When MgAl2Se2S2 (C2) is calculated with r²SCAN, the unit cell volume is 328.6 Å³ and the number of formula units Z is 2.
We ran r²SCAN on UPt2Zn4 (P42/mnm) and found that its conventional cell volume is 237.3 Å³ and its number of formula units Z is 2.
We ran HISS on V6MoRh (Cmmm) and found that its unit cell volume (Z = 2) is 211.4 Å³ and its volume per atom is 13.21 Å³.
We ran r²SCAN on In3GaSb4 (R3m) and found that its conventional cell volume (hexagonal axes) is 807.6 Å³ and its number of formula units Z is 3.
When MgSiN2 (P3m1) is calculated with PBEsol+D3(BJ), the cell volume is 43.03 Å³, the number of formula units Z is 1 and the volume per atom is 10.76 Å³.
When Pt4FeAl3 (P3m1) is calculated with GGA-PBEsol, the conventional cell volume (Z = 1) is 114.8 Å³.
We ran r²SCAN on In3O4 (Fd-3m) and found that its unit cell volume is 795.2 Å³, its number of formula units Z is 8 and its volume per atom is 14.20 Å³.
When La2PdAgGe2 (P-6m2) is calculated with r2SCAN+SOC, the unit cell volume is 142.8 Å³, the number of atoms in the cell is 6 and the volume per atom is 23.80 Å³.
When YFeScCrN4 (C2/m) is calculated with r²SCAN, the volume of the conventional unit cell (32 atoms) is 351.4 Å³.
We ran HSE on Ra6Zr2Ti3SnO18 (P-3m1) and found that its cell volume V (Z = 1) is 418.2 Å³ and its volume per atom is 13.94 Å³.
We ran PET-MAD-S 1.6 (machine-learned potential) on CaPdCuZn (R3m) and found that its unit-cell volume (hexagonal axes) is 232.3 Å³, its number of atoms in the cell is 12 and its volume per atom is 19.36 Å³.
We ran r²SCAN on NbTaRuC (P-6m2) and found that its unit cell volume is 110.2 Å³, its number of atoms in the cell is 8 and its volume per atom is 13.78 Å³.
We ran r2SCAN+rVV10 on LaAuBi2 (P4/nmm) and found that its unit cell volume is 221.1 Å³ and its number of atoms in the cell is 8.
We ran r²SCAN on Rb3Mg(PH2)2(PO4) (P-1) and found that its unit cell volume is 599.1 Å³ and its number of formula units Z is 2.
When Ba7CuAl17Se32 (P1) is calculated with r2SCANh, the conventional cell volume (57 atoms) is 1631 Å³.
We ran r²SCAN on Cd5ZnS6 (Cm) and found that its unit cell volume (Z = 2) is 584.6 Å³.
We ran GGA-PBEsol on CuCo3 (P4/mmm) and found that its unit-cell volume is 42.47 Å³ and its number of atoms in the cell is 4.
When MgScCu2 (Fm-3m) is calculated with DFT-LDA, the unit cell volume (16 atoms) is 240.6 Å³.
When Co5Ru4 (I4/mmm) is calculated with PET-OMat-S (machine-learned potential), the unit-cell volume is 216.6 Å³ and the number of atoms in the cell is 18.
When WPt2 (I4/mmm) is calculated with HISS+SOC, the unit cell volume (6 atoms) is 91.07 Å³.
When CaNiGa6 (P4/mmm) is calculated with r²SCAN, the unit-cell volume (Z = 1) is 140.9 Å³.
We ran MACE-MPA-0 (machine-learned potential) on LuScSi2O7 (C2) and found that its volume of the conventional unit cell (22 atoms) is 269.8 Å³.
When YPd2Si2 (I4/mmm) is calculated with vdW-DF-cx, the cell volume is 167.5 Å³ and the number of formula units Z is 2.
When Ni3Cu2Zn3 (Immm) is calculated with GGA-PBEsol, the conventional cell volume is 184.1 Å³, the number of atoms in the cell is 16 and the volume per atom is 11.51 Å³.